Calculated properties

Na2CoSnO4 (space group P2/m) by HISS (remark: another spin order may be lower) => total spin moment per formula unit 3.00 μB
Ca2MnBr6 (space group No. 162) by r2SCAN+U+rVV10 => total magnetic moment 0.00 μB/formula unit
MgCuO2 (space group No. 166) by LDA (VWN) => net magnetic moment 0.00 μB/formula unit
Li4As2O7 (space group P-1) by r2SCAN meta-GGA => magnetic moment 0.00 μB/formula unit
Sc2Fe7P4 (space group Pmn21) by DFT (PBE) (remark: another spin order may be lower) => total magnetic moment 4.9 μB/formula unit
KSr7Ta2V6O24 (space group No. 166) by DFT (PBEsol) => total magnetic moment 0.00 μB per formula unit
CrSe2 (space group No. 166) by r2SCAN+rVV10+SOC (remark: another spin order may be lower) => magnetic moment per formula unit 2.29 μB
Ga3O4 (space group No. 166) by r2SCAN meta-GGA => magnetic moment per formula unit 0.00 μB
Nb2CuZn2Al (space group Cmcm) by r2SCAN meta-GGA => magnetic moment per formula unit 0.00 μB
Cs2KZnH5 (space group No. 140) by r2SCAN+rVV10 => net magnetisation 0.00 μB per formula unit
MgCd4TeSe4 (space group No. 119) by r2SCAN meta-GGA => magnetic moment 0.00 μB/formula unit
Cs2AgAsI6 (space group P-3m1) by r2SCAN+rVV10 => magnetic moment per formula unit 0.00 μB
Gd2ScInO (space group No. 123) by HSE06 hybrid DFT (remark: not the ground state) => magnetic moment 15.80 μB per formula unit
CrIr3 (space group No. 221) by rMS-RPBEl => magnetic moment 1.35 μB per formula unit
BaLaScO4 (space group No. 129) by DFT (PBE) => total magnetic moment 0.00 μB per formula unit
SnAsSe3 (space group No. 160) by r2SCAN+rVV10 => magnetic moment 0.00 μB/formula unit
Cs4Rb2Fe2O5 (space group No. 12) by r2SCAN meta-GGA => net magnetic moment 0.00 μB/formula unit
Nb3AuZn (space group No. 107) by r2SCAN meta-GGA => total magnetic moment 0.00 μB/formula unit
NdHfSbO6 (space group No. 149) by r2SCAN meta-GGA (remark: 4f moments left out) => total spin moment 0.00 μB/formula unit
Ti11Co4Ga9 (space group No. 65) by r2SCAN meta-GGA => magnetic moment per formula unit 1.45 μB
CrVO4-III by r2SCAN+rVV10 => net magnetisation 0.00 μB per formula unit
usovite-type Ba2CaCoV2F14 by r2SCAN+U => total magnetic moment per formula unit 0.00 Bohr magnetons
K2TeI2Br4 (space group I4/m) by r2SCAN+rVV10 => net magnetic moment 0.00 μB/formula unit
BeAuC2N3 (space group No. 59) by r2SCAN+rVV10 => total magnetic moment per formula unit 0.00 Bohr magnetons
CuSiO3·H2O dioptase by HSE06 hybrid DFT (remark: in its own antiferromagnetic order) => total spin moment per formula unit 0.00 μB
LaYCo2Ge4 (space group No. 38) by r2SCAN meta-GGA => net magnetisation 0.00 μB per formula unit
Rb2Cu5S6 (space group No. 115) by r2SCAN meta-GGA => net moment 0.00 μB/formula unit
RbOsF6 (space group No. 166) by PBEsol+SOC (remark: other calculations of this phase find no net moment) => magnetic moment 2.82 μB/formula unit
FePdNi6 (space group No. 123) by r2SCAN meta-GGA => total spin moment per formula unit 7.74 μB
In5S7 (space group No. 12) by r2SCAN meta-GGA => magnetic moment per formula unit 0.00 μB
Ca7CoPb2O12 (space group No. 5) by PBE+U (remark: another spin order may be lower) => net magnetisation 2.99 μB per formula unit
NaAlGe (space group No. 62) by HSEsol => total magnetic moment 0.00 μB/formula unit